Calculations on BaGeS3 (space group P21/c) with r2SCAN+rVV10 yield an energy spacing of the two uppermost valence bands of 0.09 eV.
With DFT-r2SCAN, we obtain for BaCdOS (space group P63mc) an energy spacing of the two uppermost valence bands of 0.00 eV.
With r2SCAN+rVV10, we obtain for CsTmS2 (space group P63/mmc) an energy spacing of the two uppermost valence bands of 0.00 eV.
With DFT-r2SCAN, we obtain for Ba3MoO6 (space group C2/m) an energy spacing of the two uppermost valence bands of 0.19 eV.
With DFT-r2SCAN, we obtain for NaCuZrSe2S (space group C2/m) an energy spacing of the two uppermost valence bands of 0.24 eV.
Calculations on Ca2TeO5 (space group P21/c) with DFT-r2SCAN yield an energy spacing of the two uppermost valence bands of 0.00 eV.
Calculations on Rb5CuO2(CO3) (space group Pmm2) with DFT-r2SCAN yield an energy spacing of the two uppermost valence bands of 0.05 eV.
Calculations on RbCeF5 (space group C2/c) with DFT-r2SCAN yield an energy spacing of the two uppermost valence bands of 0.00 eV.
Calculations on LiCuAl2S4 (space group I-4) with DFT-r2SCAN yield an energy spacing of the two uppermost valence bands of 0.00 eV.
Calculations on Sr7SnN6 (space group Pbcn) with DFT-r2SCAN yield an energy spacing of the two uppermost valence bands of 0.00 eV.
Calculations on C9H3DyO6 (space group P4322) with r2SCAN+rVV10 yield an energy spacing of the two uppermost valence bands of 0.00 eV.
Calculations on RaCaMgAs2 (space group Cmc21) with r2SCAN+rVV10 yield an energy spacing of the two uppermost valence bands of 0.26 eV.
Calculations on BaSnS2 (space group Pmn21) with r2SCAN+rVV10 yield an energy spacing of the two uppermost valence bands of 0.12 eV.
With r2SCAN+rVV10, we obtain for KBiMgBr6 (space group P312) an energy spacing of the two uppermost valence bands of 0.27 eV.
Calculations on Hg6Ge2O7 (space group C2/m) with DFT-r2SCAN yield an energy spacing of the two uppermost valence bands of 0.19 eV.
Calculations on barium titanium sulfide (BaTiS3) (space group Pnma) with DFT-r2SCAN yield an energy spacing of the two uppermost valence bands of 0.00 eV.